Ag3SiO4 (space group P-43n) | r²SCAN | formation energy: -1.20 eV/atom
Ba4Ag2PbBi2Te6 (space group R-3m) | r2SCAN+rVV10 | formation energy: -1.16 eV/atom
NaBiTi2O6 (space group Imm2) | MS2 (remark: doubtful: it includes the strain energy of another functional's geometry) | formation energy: -2.58 eV/atom
palladium tin telluride (Pd2SnTe) (space group P-6m2) | r²SCAN | formation energy: -0.45 eV/atom
Mg4Ag3Zn (space group R-3m) | r²SCAN | formation energy: -0.18 eV/atom
hilgardite-type Ba2B5O9Cl | r²SCAN | formation energy: -2.87 eV/atom
intermetallic BaLaMg2 (space group Pmm2) | r²SCAN | formation energy: -0.03 eV/atom
rubidium silver copper selenide (RbAg2CuSe2) (space group Pnnm) | r2SCAN+rVV10 | formation energy: -0.45 eV/atom
CrSbO5 (space group C2/c) | r2SCAN+U | formation energy: -1.59 eV/atom
rubidium sodium gold arsenide (Rb3NaAu2As2) (space group Pm) | PET-MAD-S 1.6 (machine-learned potential) | formation energy: -0.57 eV/atom
intermetallic TiBi2 (space group Fddd) | r²SCAN | formation energy: -0.16 eV/atom
TiSTe (space group I212121) | AM05 (remark: doubtful: it includes the strain energy of another functional's geometry) | formation energy: -0.62 eV/atom